Simulation summary

Within PBE+U, PtMnFeO₄ in Imma (remark: another spin order may be lower) is found to have a net magnetic moment of 1.00 μB per formula unit. Within r²SCAN, OsIr₃Al₅ in Cmmm is found to have a net magnetic moment of 0.00 μB per formula unit. Sc5Sn3 in P63/mcm was studied in r²SCAN, where its net magnetic moment equals 0.00 μB per formula unit. Ti₄Nb₄Ta₄CoCu₃ in P4̄3m was studied in PBEsol (remark: another spin order may be lower), where its net magnetic moment equals 0.97 μB per formula unit. Within r2SCAN+rVV10, Ta₈InBi in I4mm is found to have a net magnetic moment of 0.00 μB per formula unit. Within r2SCAN+rVV10, Ca2C3 in C2/m is found to have a net magnetic moment of 0.00 μB per formula unit. Within r2SCAN+rVV10, La₂NiS in Cmcm is found to have a net magnetic moment of 0.00 μB per formula unit. Within r²SCAN, CuAlS₂ in P4̄m2 is found to have a net magnetic moment of 0.00 μB per formula unit. Within r2SCAN+rVV10, Cd₅SeS₄ in R3m is found to have a net magnetic moment of 0.00 μB per formula unit. Na₂MnSnTe₄ in P4̄ was studied in PBEsol+SOC, where its net magnetic moment equals 0.00 μB per formula unit. Within r²SCAN, 1T-TaSe₂ is found to have a net magnetic moment of 0.00 μB per formula unit. Within PBE+U, skutterudite GdRu₄P₁₂ (remark: another spin order may be lower) is found to have a net magnetic moment of 6.92 μB per formula unit. Within r²SCAN, GdNbN₂ in R3̄m is found to have a net magnetic moment of 6.7 μB per formula unit. Within r²SCAN, Ti12IrIn3 in P4/mmm is found to have a net magnetic moment of 14.34 μB per formula unit. SnS₃ in P3̄ was studied in r2SCAN+rVV10, where its net magnetic moment equals 0.00 μB per formula unit. Within r2SCAN+rVV10, Tl2BeGeTe4 in I-42m is found to have a net magnetic moment of 0.00 μB per formula unit. CrAu4Mg3 in I4/mmm was studied in BEEF-vdW (remark: not the ground state), where its net magnetic moment equals 4.20 μB per formula unit. Within PBEsol, CaGeOsO₅ in C2/c is found to have a net magnetic moment of 0.00 μB per formula unit. Cu₅Te₄ in P3̄m1 was studied in r²SCAN, where its net magnetic moment equals 0.00 μB per formula unit. Within r2SCAN+U+rVV10, RbMnZrF7 in Cmcm (remark: the magnetic order is undecided) is found to have a net magnetic moment of 0.00 μB per formula unit. Ti₆ON₂ in P4₂/mnm was studied in r²SCAN, where its net magnetic moment equals 0.00 μB per formula unit. BaSrCr₂O₆ in P6₃/mmc was studied in PBE+U, where its net magnetic moment equals 0.00 μB per formula unit. Mg2Ti3O8 in P63mc was studied in r2SCANh, where its net magnetic moment equals 0.00 μB per formula unit. Within revTPSS, Ba₂CrReO₆ in Fm3̄m (remark: doubtful; another spin order may be lower) is found to have a net magnetic moment of 1.0 μB per formula unit. Cs2Zn3TeS3 in Pna21 was studied in HSEsol, where its net magnetic moment equals 0.00 μB per formula unit. Within r2SCAN+rVV10, MgAl₂SiN₄ in Pnma is found to have a net magnetic moment of 0.00 μB per formula unit. Within r2SCAN+U, Ca₂Fe₂O₅ in Ima2 is found to have a net magnetic moment of 0.00 μB per formula unit. Within HSE06, YOsO₄ in P2₁/c is found to have a net magnetic moment of 0.00 μB per formula unit. Within r²SCAN, CaIrSi₂ in Cmcm is found to have a net magnetic moment of 0.00 μB per formula unit. Within r2SCAN+rVV10, Ba₆Ga₂I₃Br in C2/m is found to have a net magnetic moment of 0.18 μB per formula unit. Within PBEsol, CsKReBr6 in F-43m (remark: not the ground state) is found to have a net magnetic moment of 3.00 μB per formula unit. Mg₂SeS in R3m was studied in r²SCAN, where its net magnetic moment equals 0.00 μB per formula unit.